{"compound": "LaPtGeSi", "space_group": "P21/m", "method": "PET-OMat-S (machine-learned potential)", "unit cell volume (8 atoms) [Å³]": 164.3}
{"compound": "Ca3Ir4Sn4", "space_group": "I-43m, #217", "method": "SevenNet-l3i5 (machine-learned potential)", "unit cell volume (22 atoms) [Å³]": 527.8}
{"compound": "IrSF", "space_group": "R3m", "method": "PET-MAD-S 1.6+D3(BJ) (machine-learned potential)", "unit cell volume (hexagonal axes) [Å³]": 144.7, "number of formula units Z": 3}
{"compound": "Hf2CoP", "space_group": "P21/m, #11", "method": "DFT-PBE", "unit cell volume [Å³]": 129.4, "number of atoms in the cell": 8, "volume per atom [Å³]": 16.18}
{"compound": "hexagonal WSi2", "method": "DFT (r2SCAN)", "unit cell volume (9 atoms) [Å³]": 120.0, "volume per atom [Å³]": 13.34}
{"compound": "CuAlTe2", "space_group": "R3m", "method": "DFT (r2SCAN)", "unit cell volume (hexagonal axes) [Å³]": 330.5, "number of atoms in the cell": 12}
{"compound": "Sr2UCdO6", "space_group": "Fm-3m", "method": "PET-OMat-S (machine-learned potential)", "unit cell volume (40 atoms) [Å³]": 640.7}
{"compound": "tetragonal BiOI", "space_group": "P4/nmm", "method": "DFT (r2SCAN)", "unit cell volume (6 atoms) [Å³]": 154.3, "volume per atom [Å³]": 25.71}
{"compound": "double perovskite Ca2MnReO6", "method": "r2SCAN+U", "unit cell volume [Å³]": 237.8, "number of formula units Z": 2}
{"compound": "ZrVAs2Cl2", "space_group": "Pm, #6", "method": "PBE+D3(BJ)", "unit cell volume (6 atoms) [Å³]": 125.3}
{"compound": "Zr2NiGa3", "space_group": "R-3m, #166", "method": "SevenNet-0 (machine-learned potential)", "unit cell volume (hexagonal axes) [Å³]": 294.1, "number of formula units Z": 3}
{"compound": "SrAg3", "space_group": "P63/mmc, #194", "method": "DFT-PBEsol", "unit cell volume (Z = 2) [Å³]": 188.8, "volume per atom [Å³]": 23.60}
{"compound": "cubic CaTiO3", "method": "BLYP", "unit cell volume (Z = 1) [Å³]": 59.95}
{"compound": "ZrSiO4", "space_group": "Pmma, #51", "method": "SevenNet-0 (machine-learned potential)", "unit cell volume [Å³]": 284.9, "number of atoms in the cell": 12}
{"compound": "NaLiNb2O6", "space_group": "R3, #146", "method": "DFT (r2SCAN)", "unit cell volume (hexagonal axes) [Å³]": 358.9, "number of formula units Z": 3}
{"compound": "InGaSb2", "space_group": "P3m1, #156", "method": "PET-OMat-S+D3(BJ) (machine-learned potential)", "unit cell volume [Å³]": 127.8, "number of formula units Z": 1}